compound  space group  case  theory  remark  result
cesium thulium sulfide (CsTmS2)  R-3m  interstitial thulium (Tm_i), in the growth that favours it most  r2SCAN+rVV10 with HSE06 band edges  -  formation energy in the +3 charge state with the Fermi level at the valence band maximum -2.80 eV; formation energy in the +2 charge state with the Fermi level at the valence band maximum -0.69 eV; formation energy in the +1 charge state with the Fermi level at the valence band maximum 1.53 eV; formation energy in the 0 charge state with the Fermi level at the valence band maximum 4.49 eV
silver copper fluoride (AgCuF6)  P312  at 300 K  r2SCAN meta-GGA  -  lattice contribution to the thermal conductivity 9.3 W/(m K); isotopically pure lattice thermal conductivity 9.3 W/(m K); κL at 100 nm grain size 6.1 W/(m K); lattice contribution to the thermal diffusivity 3.2 mm²/s; constant-volume heat capacity 2.94 MJ/(m³ K); heat-capacity-weighted anharmonic linewidth-to-frequency ratio in percent 1.6
Ti4CoNi3  P-1  P-1 order with 50% unlike pairs  HSE06 hybrid DFT  -  density of electronic states g(E) within roughly 0.4 eV on either side of the Fermi level 0.489 states/eV per atom
copper cadmium aluminum telluride (CuCdAlTe3)  Cm  silicon substituting for aluminum (Si_Al), in the growth that favours it most  r2SCAN+rVV10 with HSE06 band edges  further charges may be stable  midgap formation energy 0.97 eV
K2RhO2F  P-3m1  -  r2SCAN meta-GGA  -  calculated band gap Eg 1.7 eV
V6O7F5  P1  -  r2SCAN+U  -  second-order elastic constant C45 -10.6 GPa; second-order elastic constant C46 -14.6 GPa; second-order elastic constant C56 33.2 GPa
uranium tungsten boride (UWB4)  Cmmm  -  r2SCAN meta-GGA  -  Vzz(W) 9.30 ×10²¹ V/m²; electric field gradient asymmetry η at the tungsten nucleus 0.78
R-3 ZnPtF6(01-12) deposited on R3m InGaZnO4(11-20)  -  -  r2SCAN+rVV10 with HSE06 band edges  -  band offset VBM(ZnPtF6) − VBM(InGaZnO4) -1.78 eV; band offset CBM(ZnPtF6) − CBM(InGaZnO4) -0.50 eV
rubidium nickel chromium chloride (RbNiCrCl6)  P312  -  r2SCAN+U+rVV10 shifted to the HSE06 gap  -  E_onset (direct absorption, α = 1/μm) 4.17 eV; calculated E_onset − Eg 0.18 eV; E_onset (direct absorption, α = 10/μm) 4.26 eV; α_dir(589 nm) 0.00 per μm; photovoltaic efficiency limit of a 0.5 μm film from direct optical transitions 0.0 %
TiGeRuO6  Pc  -  r2SCAN meta-GGA  -  calculated band gap Eg 0.6 eV
Y-Ru-In compound Y6Ru2In  Immm  (101) facet, a half-occupied layer of In termination above Ru  r2SCAN meta-GGA  -  azimuthally averaged tensile surface stress 0.5 N/m
Ti-Rh-In compound Ti4Rh5In  P4/mmm  -  r2SCAN meta-GGA  -  g(EF) 0.98 per eV per atom
Rh2CuTe  I4/mmm  -  r2SCAN meta-GGA  -  V/N 15 Å3/atom
RaHf(BO3)2  R-3c  -  r2SCAN with spin–orbit coupling  -  SOC-corrected r2SCAN band gap 5.00 eV
cubic perovskite TlMnF3  -  -  TASK  -  electron band mass 0.51 mₑ
C4H8Cl3MnN  Cmc2_1  -  r2SCAN+rVV10  -  E(VB) − E(VB−1) in the spin channel of the valence-band maximum 0.07 eV
calcium aluminum titanium oxide (CaAl2TiO6)  R3  -  HSE12  -  calculated minimum direct band gap 5.506 eV
Ca-Mg-Sn compound Ca3Mg2Sn4  C2/m  -  r2SCAN meta-GGA  -  dNN(Mg–Sn) 2.84 Å; dNN(Ca–Sn) 3.17 Å
Zr2NiAs  P21/m  -  r2SCAN meta-GGA  -  clean-limit λL (r2SCAN, SOC-corrected where applicable) 78 nm; ξ0 (clean limit, r2SCAN + any SOC correction) 2984 nm; λep⟨(ħω)²⟩ in r²SCAN, including any correction for spin–orbit coupling 130 meV²; r2SCAN logarithmically averaged phonon energy ħω_log, with the spin-orbit coupling correction if any 17.7 meV
Na2CoS2  Ibam  -  r2SCAN meta-GGA  -  rms atomic displacement of sodium per Cartesian direction at 298 K 0.153 Å; rms atomic displacement of cobalt per Cartesian direction at 298 K 0.112 Å; rms atomic displacement of sulfur per Cartesian direction at 298 K 0.122 Å
Pnma CaZrO3(010)/Fm-3m VN(100) interface  -  -  r2SCAN+rVV10  it rests on a soft mode; this method missed its lab check  film's through-thickness static dielectric constant κ 47.3
Na2BaCaBr6  R3  -  r2SCAN+rVV10  -  Ca quadrupolar coupling magnitude 0.136 MHz; max. NQR freq. (Ca) 0.029 MHz
Sc-Zr compound Sc4Zr5  I4/mmm  -  r2SCAN meta-GGA  -  incompressibility 70 GPa
lead zinc telluride (Pb7ZnTe8)  Pmmm  -  r2SCAN meta-GGA  -  V/N 34 Å3/atom
As4Se2S3  C2/c  -  r2SCAN+rVV10  elastically unstable  second-order elastic constant C44 4.4 GPa; second-order elastic constant C55 15.9 GPa; second-order elastic constant C66 -2.7 GPa; second-order elastic constant C15 -7.3 GPa; second-order elastic constant C25 3.6 GPa; second-order elastic constant C35 -5.5 GPa
La-Y-Sc compound La2Y5Sc2  P-1  -  r2SCAN meta-GGA  metallic, and in good metals electrons carry most of the heat  Pugh's ductility index (B/G) 1.71; vl 3.66 km s⁻¹; transverse sound velocity 2.10 km s⁻¹; average speed of sound 2.33 km s⁻¹; ΘD 218 K; minimum lattice thermal conductivity κ_min 0.43 W/(m K)
Ca2Cu3AgGe4  P-4m2  -  r2SCAN meta-GGA  -  average partial charge on calcium by Bader partitioning 1.41 e; average partial charge on copper by Bader partitioning -0.27 e; average partial charge on silver by Bader partitioning -0.37 e; average partial charge on germanium by Bader partitioning -0.41 e
barium neodymium iron oxide (Ba2Nd2Fe4O11)  Cmmm  -  r2SCAN+U  -  second-order elastic constant C11 265 GPa; second-order elastic constant C12 97.8 GPa; second-order elastic constant C13 133 GPa; second-order elastic constant C22 256 GPa; second-order elastic constant C23 97.2 GPa; second-order elastic constant C33 257 GPa
strontium aluminum arsenide (Sr3AlAs3)  Cmce  holes  r2SCAN with spin–orbit coupling  The undoped crystal's own electrons and holes change the coefficient by 10 μV/K or more up to 10¹⁸ per cm³ at 900 K, and the second set's often at heavier doping and lower temperature too. Those values hang on the gap, and on giving electrons and holes the same relaxation time. r2SCAN usually makes a gap too narrow. HSE06 gives these bands a gap of 1.52 eV  Seebeck coefficient (1e+18 cm⁻³ doping, 300 K) 523 uV/K; Seebeck coefficient (1e+19 cm⁻³ doping, 300 K) 329 uV/K; Seebeck coefficient (1e+20 cm⁻³ doping, 300 K) 162 uV/K; Seebeck coefficient (1e+21 cm⁻³ doping, 300 K) 59 uV/K
silver bismuth selenide (AgBiSe2)  I4_1/amd  -  r2SCAN+rVV10  -  dNN(Ag–Se) 2.90 Å; dNN(Bi–Se) 2.90 Å
Ti-In compound TiIn  -  (001) film, about 10 Å thick ({10-10} on the underlying hexagonal axes), with Au for the outermost In  DFT (PBEsol)  -  density of electronic states g(E) within roughly 0.2 eV on either side of the Fermi level 1.144 states/eV per atom; spin polarisation in the vicinity of the Fermi level 13.77 %; maximum local spin moment 1.049 Bohr magnetons
PuI2Br  Immm  -  r2SCAN+rVV10  -  Pu-site μ_spin magnitude (incl. SOC) 4.66 Bohr magnetons; total spin moment M_spin with spin–orbit coupling (SOC) 4.86 μB per formula unit